{"formula": "tetragonal Rh3Ti2Mg", "sg": "No. 123", "xc": "r2SCAN meta-GGA", "field gradient Vzz (Mg) [×10²¹ V/m²]": -0.07, "field gradient's asymmetry (Mg)": 0.00, "quadrupole coupling size (Mg) [MHz]": 0.332, "highest NQR line (Mg) [MHz]": 0.100, "field gradient Vzz (Ti) [×10²¹ V/m²]": 1.13, "field gradient's asymmetry (Ti)": 0.00}
{"formula": "monoclinic GaBaSbO5", "sg": "No. 15", "case": "free carriers (electrons)", "xc": "r²SCAN + SOC", "Seebeck coefficient at 900 K (doping 1e+18 per cm³) [μV/K]": -500, "Seebeck coefficient at 900 K (doping 1e+19 per cm³) [μV/K]": -304, "Seebeck coefficient at 900 K (doping 1e+20 per cm³) [μV/K]": -130}
{"formula": "tetragonal Ba2CaWO6(110)/orthorhombic Rh2S3(100) stack", "xc": "r²SCAN+rVV10 with HSE06 band edges", "valence offset (film less substrate) [eV]": -2.18, "conduction offset (film less substrate) [eV]": 0.92}
{"formula": "TaCoSi", "sg": "F-43m", "xc": "DFT-LDA", "formation energy [eV/atom]": -0.74}
{"formula": "hexagonal InCuGd", "sg": "No. 189", "xc": "r2SCAN meta-GGA", "remark": "metallic, and in good metals electrons carry most of the heat", "bulk over shear modulus": 1.83, "longitudinal sound speed [km/s]": 3.99, "transverse sound speed [km/s]": 2.24, "mean sound speed [km/s]": 2.50, "Debye temperature [K]": 268, "minimum lattice thermal conductivity [W/(m K)]": 0.61}
{"formula": "tetragonal GaY5Se4", "sg": "No. 87", "xc": "r2SCAN meta-GGA", "plasma energy [eV]": 3.8, "root mean square Fermi speed [×10⁶ m/s]": 0.66, "states of both spins at Fermi level [per eV per atom]": 0.31, "electron phonon coupling lambda": 0.29, "transport electron phonon coupling": 0.35, "phonon energy below which half of the transport coupling lies [meV]": 16}
{"formula": "monoclinic AgKRbP", "sg": "No. 11", "xc": "r²SCAN+D3(BJ)", "calculated band gap [eV]": 1.45}
{"formula": "rhombohedral In4AuNi2", "sg": "No. 166", "xc": "DFT (PBEsol)", "density of states within about 0.2 eV of the Fermi level [states/eV per atom]": 0.469, "shear modulus (Hill average) [GPa]": 29.12, "Young's modulus (Hill average) [GPa]": 79.29, "Poisson's ratio (Hill average)": 0.361, "longitudinal speed of sound in a polycrystal [km/s]": 3.758, "transverse speed of sound in a polycrystal [km/s]": 1.752}
{"formula": "rhombohedral Ni6Nb6Ta", "sg": "No. 166", "xc": "r2SCAN meta-GGA", "formation energy [eV/atom]": -0.23}
{"formula": "Ba3CuU2S9", "sg": "Cm", "xc": "r²SCAN+rVV10", "other spins edge below the valence band top [eV]": 0.03, "other spins edge above the conduction band bottom [eV]": 0.77}
{"formula": "monoclinic Pt3FeTi", "sg": "No. 15", "xc": "r2SCAN meta-GGA", "sizes of spin moments (with spin-orbit coupling, Ti) [μB]": 0.24, "sizes of spin moments (with spin-orbit coupling, Fe) [μB]": 3.22, "sizes of spin moments (with spin-orbit coupling, Pt) [μB]": 0.17, "net spin moment (with spin-orbit coupling) [μB per formula unit]": 3.30}
{"formula": "La3Cu2Al3", "sg": "Cmcm", "xc": "r2SCAN meta-GGA", "field gradient Vzz (Cu) [×10²¹ V/m²]": 2.23, "field gradient's asymmetry (Cu)": 0.28, "quadrupole coupling size (Cu) [MHz]": 11.9, "highest NQR line (Cu) [MHz]": 6.01}
{"formula": "rhombohedral CdK2Rb2P2(11-20) slab", "sg": "No. 166", "case": "5.8 Å thick film", "xc": "r²SCAN+D3(BJ)", "surface ionization energy [eV]": 1.87}
{"formula": "orthorhombic ZrAlCuS4", "sg": "No. 74", "case": "free carriers (electrons)", "xc": "HSE06 + SOC", "Seebeck coefficient at 300 K (doping 1e+18 per cm³) [μV/K]": -354, "Seebeck coefficient at 300 K (doping 1e+19 per cm³) [μV/K]": -171, "Seebeck coefficient at 300 K (doping 1e+20 per cm³) [μV/K]": -57}
{"formula": "cubic strontium nitride fluoride", "sg": "No. 227", "case": "free carriers (electrons)", "xc": "HSE06 + SOC", "highest power factor over relaxation time (with a coefficient of at least 100 microvolt per K, 600 K) [×10¹⁰ W/(m K² s)]": 6.8, "highest power factor over relaxation time (with a coefficient of at least 100 microvolt per K, 900 K) [×10¹⁰ W/(m K² s)]": 16}
{"formula": "CsK2RhO4", "sg": "I-42m", "xc": "r²SCAN shifted to the HSE06 gap", "calculated onset above band gap [eV]": 0.04, "onset of direct absorption at 10 per μm [eV]": 2.61, "direct absorption at 589 nm [per μm]": 0.00, "efficiency of an ideal solar cell 0.5 μm thick by direct absorption [%]": 10.2}